crystal; theory; remark; result
amorphous Zr0.81Sr0.19O1.81; r2SCAN+rVV10; "a learned potential made the glass; this method failed its lab check; its conductivities tend to be low"; Allen-Feldman thermal conductivity (600 K) 1.03 W/(m K)
amorphous La0.1818Hf0.1818O0.6364; r2SCAN+rVV10; "a learned potential made the glass; this method failed its lab check; its conductivities tend to be low"; "Allen-Feldman thermal conductivity (100 K) 0.416 W/(m K); Allen-Feldman thermal conductivity (150 K) 0.554 W/(m K); Allen-Feldman thermal conductivity (200 K) 0.651 W/(m K); Allen-Feldman thermal conductivity (250 K) 0.716 W/(m K); Allen-Feldman thermal conductivity (400 K) 0.815 W/(m K); Allen-Feldman thermal conductivity (500 K) 0.843 W/(m K)"
amorphous Ti0.85Bi0.1W0.05O2; r2SCAN+rVV10; "a learned potential made the glass; this method failed its lab check; its conductivities tend to be low"; Allen-Feldman thermal conductivity (600 K) 1.27 W/(m K)
amorphous ZnO-HfO2-ZrO2-In2O3 (25.1 mol% HfO2, 11.5 mol% ZrO2 and 4.7 mol% In2O3, balance ZnO); r2SCAN+rVV10; "a learned potential made the glass; this method failed its lab check; its conductivities tend to be low"; "Allen-Feldman thermal conductivity (100 K) 0.429 W/(m K); Allen-Feldman thermal conductivity (150 K) 0.569 W/(m K); Allen-Feldman thermal conductivity (200 K) 0.668 W/(m K); Allen-Feldman thermal conductivity (250 K) 0.737 W/(m K); Allen-Feldman thermal conductivity (400 K) 0.843 W/(m K); Allen-Feldman thermal conductivity (500 K) 0.875 W/(m K)"
amorphous Al0.76Zr0.19Ti0.05O1.62; r2SCAN+rVV10; "a learned potential made the glass; this method failed its lab check; its conductivities tend to be low"; Allen-Feldman thermal conductivity (600 K) 1.59 W/(m K)
amorphous Ge32Sb34Te34; r2SCAN+rVV10; "a learned potential made the glass; this method failed its lab check; its conductivities tend to be low"; Allen-Feldman thermal conductivity (600 K) 0.159 W/(m K)
amorphous Hf0.95Si0.05OxNy (N/(N+O) = 0.5); r2SCAN+rVV10; "a learned potential made the glass; this method failed its lab check; its conductivities tend to be low"; Allen-Feldman thermal conductivity (600 K) 0.993 W/(m K)
amorphous Zr0.83Hf0.17O2; r2SCAN+rVV10; "a learned potential made the glass; this method failed its lab check; its conductivities tend to be low"; "Allen-Feldman thermal conductivity (100 K) 0.453 W/(m K); Allen-Feldman thermal conductivity (150 K) 0.651 W/(m K); Allen-Feldman thermal conductivity (200 K) 0.793 W/(m K); Allen-Feldman thermal conductivity (250 K) 0.894 W/(m K); Allen-Feldman thermal conductivity (400 K) 1.05 W/(m K); Allen-Feldman thermal conductivity (500 K) 1.10 W/(m K)"